First-principles data

Within r2SCAN with HSE06 band edges, a europium-for-calcium substitution (Eu_Ca) in CaMgGe2O6 (space group #15) is found to have an emission width at 300 K (hole capture at charge 0) of 0.54 eV.
Within r2SCAN with HSE06 band edges, a lithium-for-calcium substitution (Li_Ca) in Ca4NiO6 (space group #167) (site 6a at 0 0 0.25) is found to have an emission width at 300 K (electron capture at charge 0) of 0.49 eV.
Within r2SCAN with HSE06 band edges, S vacancy in Mg5SeS4 (space group I4/mmm) (site 4e at 0 0 0.1) (remark: further charges may be stable) is found to have an emission width at 300 K (hole capture at charge +1) of 0.51 eV.
A gallium antisite on the yttrium site (Ga_Y) in Y4Ga2O9 (space group #14) (site 4e at 0.27 0.1 0.8) was studied in r2SCAN with HSE06 band edges (remark: further charges may be stable), where its emission width at 300 K (electron capture at charge +1) equals 0.71 eV.